[r²SCAN] ScMgCuGa (F-43m): interband ε_2 at 3 eV = 19, interband ε_2 at 5 eV = 9.0
[r2SCAN with HSE06's shift] GeTeS glass (atomic ratio Ge:Te:S = 5:14:81) (remark: a learned potential made the glass): refractive index at 1550 nm = 2.496
[r²SCAN] La2Zn4Al3Si (P-4m2): DOS at the Fermi level = 0.29 per eV per atom
[r2SCAN+rVV10] Ba3Ge2N2 (P2_1/m): one-dimensional rms displacement of Ba atoms at 298 K = 0.099 Å, one-dimensional rms displacement of Ge atoms at 298 K = 0.103 Å, one-dimensional rms displacement of N atoms at 298 K = 0.110 Å
[revTPSS] IrNiGe2Si2 (R-3m), As(Ge) center, on 1 of 8 sublattice sites: density of states N(E) averaged over approximately E_F ± 0.4 eV = 0.301 states/eV per atom
[r²SCAN] Ti6IrZn5 (Cmmm): volume = 15 Å³ per atom
[HSE] BaAg2S2 (P-3m1): calculated band-gap energy = 2.0 eV
[r²SCAN] Ta2Mn (Cmcm): electric field gradient V_zz at Mn = 1.13 ×10²¹ V/m², electric field gradient asymmetry η at the manganese nucleus = 0.55, magnitude of the Mn quadrupole coupling constant = 9.06 MHz, maximum manganese nuclear quadrupole resonance (NQR) frequency = 2.58 MHz
[r²SCAN] CaYCuTeS2 (Cmcm): electron effective mass along a = 0.37 m₀, effective electron mass in the c direction = 1.1 m₀, conduction-band effective mass along b = 2.8 m₀
[r²SCAN] CuAu2Al2 (Pmmn): CIELAB lightness L* = 83, a* = 6, b* coordinate in CIELAB colour space = 18, C* value in CIELAB color space = 19
[r²SCAN] La5Zn2Sn (I4/mcm): La 5d electron count per atom (filled states) = 2.4, La 5d-band center vs. E_F (occupied states) = -1.24 eV, La 4f electron count per atom (filled states) = 0.1, La 4f-band center vs. E_F (occupied states) = -0.79 eV, Zn 3d electron count per atom (filled states) = 9.9, Zn 3d-band center vs. E_F (occupied states) = -7.10 eV
[r²SCAN] Zr2Pd4Pt (C2/m): elastic stiffness C44 = 92.2 GPa, elastic stiffness C55 = 59.3 GPa, elastic stiffness C66 = 94.4 GPa, elastic stiffness C15 = -20.5 GPa, elastic stiffness C25 = -0.7 GPa, elastic stiffness C35 = 8.3 GPa
[r²SCAN] Sc8P3OS3 (R-3m): Sc 3d contribution to N(E_F) in states per eV per Sc atom = 0.65, P 3p contribution to N(E_F) in states per eV per P atom = 0.074, O 2p contribution to N(E_F) in states per eV per O atom = 0.032, S 3p contribution to N(E_F) in states per eV per S atom = 0.056
[r²SCAN] Nb4AlSnC2 (P-6m2): calculated band-gap energy = 0.0 eV
[r2SCAN+rVV10] ZnSnP2 (R-3m): density = 4.57 g/cm³, E_compound − E_competing phases = 125 meV/atom, energy of cohesion = 3.20 eV per atom, Fermi-level density of states = 0.17 per eV per atom [experiment: ZnSnP2 (chalcopyrite, I-42d): density 4.53 g/cm³ (from lattice constants)]
[r²SCAN] Co16FeGe7O32 (P-43m): volume = 10 Å³ per atom
[r²SCAN] RuRh2 (I4/mmm): electric field gradient V_zz at Ru = -1.04 ×10²¹ V/m², electric field gradient asymmetry η at the ruthenium nucleus = 0.00, magnitude of the Ru quadrupole coupling constant = 11.5 MHz, maximum ruthenium nuclear quadrupole resonance (NQR) frequency = 3.46 MHz, electric field gradient V_zz at Rh = 0.77 ×10²¹ V/m², electric field gradient asymmetry η at the rhodium nucleus = 0.00
[GGA-PBEsol] Li2NiO2 (R-3m): lowest ω_opt(Γ) (< 0 if imaginary) = 213.5 1/cm
[r²SCAN] KNbS2 (P6_3/mmc): one-dimensional rms displacement of K atoms at 298 K = 0.108 Å, one-dimensional rms displacement of Nb atoms at 298 K = 0.063 Å, one-dimensional rms displacement of S atoms at 298 K = 0.075 Å
[HSE] PdAuSn6Sb2 (C2) (remark: doubtful): density of states N(E) averaged over approximately E_F ± 0.2 eV = 0.348 states/eV per atom
[mBEEF] ordered InAs0.5Sb0.5(100) surface (P4/nmm), 11.3 Å thick film (remark: doubtful): WF = 4.5 eV
[r²SCAN] Ti4Ir7Sn6 (Im-3m): density of states at the Fermi level with spin-orbit coupling = 0.34 per eV per atom
[r2SCAN+U] Ca3CoScO6 (R-3c) (remark: without LO-TO splitting): highest Γ-point phonon frequency = 646 1/cm
[r²SCAN] Ag3Zn4In (Pmma): spectral reflectance R(λ) at 450 nm = 80 %, spectral reflectance R(λ) at 550 nm = 78 %, spectral reflectance R(λ) at 633 nm = 77 %, spectral reflectance R(λ) at 650 nm = 77 %